DFT-r2SCAN gives LaY2Ag2 [Cmcm] a states at the Fermi level of 0.86 per eV per atom.

DFT-r2SCAN gives Ba4Nb4O11 [P4/mmm] an elastic constant (C11) of 313 GPa, an elastic constant (C12) of 140 GPa, an elastic constant (C13) of 83.1 GPa, an elastic constant (C33) of 242 GPa, an elastic constant (C44) of 73.5 GPa and an elastic constant (C66) of 118 GPa.

r2SCAN with HSE06 band edges gives a SrSi/Si(110) Schottky contact, with Ir segregation (remark: this method failed its lab check) an electron barrier of 0.66 eV and a hole barrier of 0.45 eV.

DFT-r2SCAN predicts that Sc3CuIn2 [P4/mmm] has a lattice constant a of 3.301 Å, a density of 5.763 g/cm³, a mean distance to the nearest neighbour of 2.955 Å and a mean distance from Cu to its 8 nearest neighbours of 2.805 Å.

DFT-HSE06 gives Tl2CuHgI6 [C2/m] a calculated band gap of 1.10 eV.

r2SCAN+rVV10 gives Pnma CaZrO3(010) on Fm-3m NiSi2(110) (remark: it rests on a soft mode; an idealized interface; this method failed its lab check) an inverse interface capacitance with relaxed ions of 0.8 m²/F and an added equivalent oxide thickness with relaxed ions of 0.3 Å.

DFT-r2SCAN gives MgSnTeO6 [P-31c] a field gradient Vzz (Mg) of 0.164 ×10²¹ V/m², a field gradient's asymmetry (Mg) of 0.00, a quadrupole coupling size (Mg) of 0.790 MHz, a highest NQR line (Mg) of 0.237 MHz, a field gradient Vzz (Sn) of 7.65 ×10²¹ V/m² and a field gradient's asymmetry (Sn) of 0.00.

r2SCAN+U predicts that KMnCl3 [P4/mbm] has a hole mass (in the ab plane) of 4.9 m_e and a hole mass (along c) of 12 m_e.

DFT-r2SCAN gives Ba4InGe [P-1] a spin polarisation at Fermi level of 92 %.

r2SCAN+U gives KCdCrF6 [P-31c] a distance to the next valence band of its spin of 0.00 eV and a distance to the valence top of the other spin of 1.87 eV.

DFT-r2SCAN predicts that YMgNi [P-62m] has a unscreened plasma energy of free electrons of 3.33 eV, a least unscreened plasma energy over polarisations of 2.78 eV, a lowest plasmon of 12.96 eV, a plasmonic quality −ε1/ε2 at 633 nm of 0.34, a sunlight absorbed by an opaque piece of 35 % and a daylight through a 10 nm film of 25 %.

DFT-r2SCAN predicts that Ag2In2GeS6 [Cc] (T = 300 K) has a frequency below which heat is carried (50%) of 19 cm-1 and a frequency below which heat is carried (90%) of 59 cm-1.

r2SCAN+rVV10 gives AlPSe4 [I222] (at 600 K) a cubic forces at classical thermal displacements percent of harmonic of 23, a four phonon percent of heat carrying phonons scattering of 29 and a tunnelling percent of conductivity of 10.

DFT-r2SCAN predicts that NdMnAsO [P4/nmm] has a largest spin moment within a sphere without 4f moments of 3.87 μB.

HISS predicts that Hf2ZrPd3Zn6 [Imm2] has a volume of 16.0 Å³ per atom.

DFT-r2SCAN gives V6Mo5Ni [Immm] a states at the Fermi level of 0.57 per eV per atom.